Computed values

formula & symmetry & theory & result \\
\hline
cubic Mn6GaCuN2 & Fm-3m & DFT-LDA & cell volume V (40 atoms) 397.0 Å³; volume per atom 9.926 Å³ \\
monoclinic Rb2Ba2Sr2W2O11 & C2 & DFT (r2SCAN) & unit cell volume (Z = 2) 620.9 Å³ \\
Cr5Ga2C3 & R-3m & DFT (r2SCAN) & unit-cell volume (hexagonal axes, 30 atoms) 314.8 Å³ \\
rhombohedral ordered AlAs0.75Sb0.25 & R3m & LAK & volume of the unit cell (hexagonal axes) 606.2 Å³; number of atoms in the cell 24 \\
Fe4AsSe7 & R3 & DFT (r2SCAN) & unit cell volume (hexagonal axes) 583.9 Å³; number of formula units Z 3 \\
tetragonal Zr5TaSi4 & P4/m & r2SCAN+SOC & cell volume 181.6 Å³; number of atoms in the cell 10; volume per atom 18.16 Å³ \\
WMo2Te6 & C2/m & rVV10 & volume of the conventional unit cell (Z = 2) 483.1 Å³; volume per atom 26.84 Å³ \\
hexagonal Hf2TlN & P63/mmc & DFT (r2SCAN) & conventional cell volume (8 atoms) 135.7 Å³ \\